| Crystal | Symmetry | Case | Functional | Peak n-type ZT at 300 K with the calculated lattice thermal conductivity |
|---|---|---|---|---|
| AsGaGeTe | No. 160 | temperature: 300 | derived from AMSET without the carriers' screening of phonons (r2SCAN's bands fitted to HSE06's, with spin-orbit coupling), and from the phonons' Boltzmann equation (r2SCAN+rVV10) | 0.06 |